## tetragonal CuIn3Sb2Te2 (P-4m2)
BEEF-vdW results
unit cell volume: 278.5 Å³
number of atoms in the cell: 8

## rhombohedral BaPtF6 (barium platinum fluoride) (R-3)
DFT-r2SCAN results
volume of the unit cell (hexagonal axes, Z = 3): 341.3 Å³

## Hf2B (R-3m)
r²SCAN+rVV10+SOC results
conventional cell volume (hexagonal axes, Z = 6): 288.2 Å³
volume per atom: 16.01 Å³

## tetragonal LaLuCu2O2Te2 (P4mm)
DFT-PBEsol results
volume of the conventional unit cell (8 atoms): 148.4 Å³
volume per atom: 18.55 Å³

## NiPtF6 (R-3)
HSEsol results
cell volume (hexagonal axes): 286.1 Å³
number of formula units Z: 3
volume per atom: 11.92 Å³

## cubic Cs2PoI6 (Fm-3m)
PET-MAD-S 1.6 (machine-learned potential) results
unit cell volume: 1707 Å³
number of atoms in the cell: 36

## tetragonal Ta2RhNiCu2Al2 (P-4m2)
PET-OMat-S (machine-learned potential) results
cell volume: 113.7 Å³
number of formula units Z: 1

## cubic Sr2TiPbO6 (strontium titanium lead oxide) (Fm-3m)
MACE-MPA-0+D3(BJ) (machine-learned potential) results
unit-cell volume: 544.6 Å³
number of atoms in the cell: 40
volume per atom: 13.62 Å³

## orthorhombic GaVO4 (gallium vanadium oxide) (Cmcm)
SCAN+rVV10 results
volume of the conventional unit cell: 271.9 Å³
number of formula units Z: 4

## Cu5Si (P-62m)
WC results
cell volume (Z = 1): 68.68 Å³

## MgHgSe2 (P3m1)
r²SCAN+rVV10 results
unit cell volume (4 atoms): 110.1 Å³

## cubic YGaO3 (yttrium gallium oxide) (Pm-3m)
DFT-r2SCAN results
unit cell volume: 54.92 Å³
number of atoms in the cell: 5

## monoclinic In-Al compound InAl5 (P2/m)
DFT-PBE results
conventional cell volume: 110.2 Å³
number of formula units Z: 1
volume per atom: 18.37 Å³

## cubic Sr-Pd-Bi compound SrPd4Bi12 (Im-3)
r²SCAN+rVV10 results
volume of the conventional unit cell (Z = 2): 970.4 Å³

## Sb2SeTe2 (R3m)
r²SCAN+D3(BJ) results
cell volume (hexagonal axes): 458.7 Å³
number of formula units Z: 3
volume per atom: 30.58 Å³

## orthorhombic K2NaZn4InF12 (Imm2)
r²SCAN+rVV10 results
cell volume: 518.0 Å³
number of atoms in the cell: 40

## tetragonal Sn3SeTe2 (I4/mmm)
DFT-r2SCAN results
unit cell volume (12 atoms): 368.0 Å³

## Sc4AsSe4 (I4/m)
GAM results
unit cell volume (Z = 2): 422.1 Å³

## monoclinic LiBaYMg2Ag2Sb4 (P21/m)
DFT-r2SCAN results
cell volume V (22 atoms): 588.1 Å³

## orthorhombic ReBrCl3 (Pbca)
r²SCAN+rVV10 results
unit cell volume (40 atoms): 1025 Å³

## cubic Tl6SbI3 (Fm-3m)
DFT-PBE results
unit cell volume: 2335 Å³
number of atoms in the cell: 40

## Sc2RhPd5 (Pbam)
DFT-r2SCAN results
conventional cell volume (Z = 2): 248.6 Å³
volume per atom: 15.54 Å³

## C40 VSi2 (P6222)
HSE12s results
volume of the conventional unit cell: 110.3 Å³
number of atoms in the cell: 9
volume per atom: 12.26 Å³

## Ge4Se3Te (R3m)
DFT-PBEsol results
unit-cell volume (hexagonal axes, 24 atoms): 627.6 Å³

## orthorhombic Zn3SSeTe (Imm2)
Stillinger-Weber (force field) results
cell volume: 286.1 Å³
number of atoms in the cell: 12

## cubic RbVF3 (rubidium vanadium fluoride) (Pm-3m)
r²SCAN+D3(BJ) results
unit cell volume (Z = 1): 71.64 Å³

## PSO (I4/mmm)
DFT-r2SCAN results
unit cell volume (12 atoms): 162.3 Å³

## tetragonal Pt-Cu-Ni compound Pt2Cu5Ni (I4/mmm)
DFT-r2SCAN results
unit cell volume (16 atoms): 197.9 Å³

## HgCd3Te4 (I-42m)
DFT-HSE06 results
volume of the unit cell (16 atoms): 565.3 Å³

## tetragonal Na5PO4Te (P4/nmm)
DFT-HSE06 results
volume of the conventional unit cell: 418.8 Å³
number of formula units Z: 2

## cubic Ti-Fe-Ir-Zn compound TiFeIrZn (F-43m)
DFT-r2SCAN results
remark: doubtful
unit cell volume (16 atoms): 219.6 Å³
volume per atom: 13.73 Å³

## hcp Ag (P63/mmc)
DFT-r2SCAN results
volume of the unit cell (2 atoms): 34.62 Å³